DFT results

r²SCAN+SOC predicts that BaNbP<sub>2</sub> (R-3m, #166) has a cell volume (hexagonal axes) of 271.0 Å³ and a number of atoms in the cell of 12.
r²SCAN predicts that LiSn<sub>2</sub>As<sub>3</sub> (Cmc2<sub>1</sub>, #36) has a cell volume (Z = 4) of 651.8 Å³.
r²SCAN+rVV10 gives HfZrTiSe<sub>6</sub> (P312, #149) a cell volume (9 atoms) of 219.7 Å³.
r²SCAN predicts that BaZn<sub>11</sub> (I4<sub>1</sub>/amd, #141) has a cell volume (48 atoms) of 791.0 Å³ and a volume per atom of 16.48 Å³.
HSE predicts that Pr<sub>3</sub>UO<sub>7</sub> (Cmcm, #63) has a cell volume (Z = 4) of 694.3 Å³.
r²SCAN+U gives Li<sub>3</sub>TiV<sub>3</sub>O<sub>8</sub> (C2/m, #12) a cell volume (Z = 2) of 291.6 Å³.
GGA-PBE gives Pt (platinum) a cell volume (4 atoms) of 62.44 Å³.
GGA-PBEsol gives GeSi<sub>2</sub>N<sub>4</sub> (Pm, #6) a cell volume of 156.9 Å³ and a number of atoms in the cell of 14.